crystal & space group & system & method & remark & result \\
\hline
monoclinic gadolinium orthosilicate & - & - & r²SCAN & - & mean on site force constant (Gd) 216 N/m; mean on site force constant (Si) 748 N/m; mean on site force constant (O) 255 N/m \\
ErCoSi & Pnma & (001) surface plane, top layer Er, then Si & r²SCAN & - & tensile surface stress averaged over directions 1.1 N/m \\
Li2MgZrTe4 & P2/m & - & r²SCAN+rVV10 shifted to the HSE06 gap & - & refractive index at long wavelengths 3.44; electronic permittivity 11.8; refractive index at 589 nm 4.00; birefringence at long wavelengths 0.832; birefringence at 589 nm 0.907; onset of direct absorption at 1 per μm 0.51 eV \\
La4RuTe3 & P2/c & - & r²SCAN+rVV10 & - & plasma frequency 0.87 eV; rms Fermi velocity 2.00 ×10⁵ m/s; resistivity times mean free path 141 ×10⁻¹⁶ Ω m²; lowest plasma frequency 0.66 eV; highest plasma frequency 1.17 eV; resistivity times mean free path along best axis 81.6 ×10⁻¹⁶ Ω m² \\
Au2In3Sn & P-4m2 & - & r²SCAN & - & volume 24.1 Å³ per atom \\
SrYAgTe3 & Pnma & - & r²SCAN+rVV10 & - & isochoric specific heat at 298 K 0.219 J/(g K) \\
Sr8Rh3NbO16 & I-42m & - & r²SCAN & - & density 5.80 g/cm³ \\
amorphous titanium lanthanum silicon oxide (La/(Ti+La+Si) = 0.26, Si/(Ti+La+Si) = 0.24) & - & - & r²SCAN+rVV10 & a learned potential made the glass & mean Born charge (La) 4.31 e; mean Born charge (O) -2.31 e; mean Born charge (Si) 3.60 e; mean Born charge (Ti) 4.64 e \\